monoclinic NiSnSb₂S₆ (C2/m, monoclinic) by PET-OMat, harmonic, on a structure that the potential relaxed and DFT didn't -> ω_upper/ω_lower of the lowest phonon gap (MLIP, 1 if none) 1, zero-point energy from a machine-learned potential 31.4 meV atom⁻¹, vibrational entropy at 298 K by a learned potential 353 J/(mol K)
rhombohedral KCu₄As₂ (R3̄m, rhombohedral) by r2SCAN -> energy above the ground-state hull 0.0 meV atom⁻¹, atomisation energy per atom 3.39 eV atom⁻¹, total density of states (TDOS) at E_F 0.28 per eV per atom, unrenormalized Sommerfeld coefficient γ_0 4.62 mJ/(mol K²), D_calc 5.90 g/cm3